ordered Cd₀.₄Zn₀.₆S₀.₂Te₀.₈ (R3m) by PET-MAD-S 1.6 (machine-learned potential) → energy of formation -0.59 eV per atom
CsSrMgF5 (P4/nmm) by r²SCAN+rVV10 → energy of formation -3.78 eV per atom
As₂Hg₄Sr (R3̄m) by PBEsol+D3(BJ) (remark: doubtful: it includes the strain energy of another functional's geometry) → energy of formation -0.20 eV per atom
C₂F₆O (C2) by optB86b-vdW → energy of formation -1.77 eV per atom
AgCLa₂Rh (P4/mmm) by DFT-r2SCAN → energy of formation -0.42 eV per atom
BrF₂In (C2/m) by r²SCAN+rVV10 → energy of formation -2.16 eV per atom
MgZnS2 (P-4m2) by RPA@r²SCAN → energy of formation -1.42 eV per atom
CoTaTe4 (Pmn21) by r²SCAN+rVV10 → energy of formation -0.30 eV per atom
NiZn₃Zr₄ (P4/mmm) by DFT-r2SCAN → energy of formation -0.31 eV per atom
Rh₄Ti₁₁Zn₉ (Cmmm) by DFT-r2SCAN → energy of formation -0.43 eV per atom
PRuSc₂ (Amm2) by PET-OMAD-S (machine-learned potential) (remark: doubtful: it relaxed to a cell whose proportions differ from the given one's by over 8%) → energy of formation -0.96 eV per atom
Be2Mg2STe3 (P-4m2) by DFT-PBEsol → energy of formation -0.61 eV per atom
O₇P₂Pb₂ (P1̄) by DFT-HSE06 → energy of formation -2.03 eV per atom
Ba₂InSbSe₅ (Cmc2₁) by BEEF-vdW → energy of formation -1.23 eV per atom
Mg2RuZn (Imm2) by SCAN (remark: doubtful: it includes the strain energy of another functional's geometry) → energy of formation -0.13 eV per atom
Bi₂O₆S (C2/c) by DFT (LDA) → energy of formation -1.55 eV per atom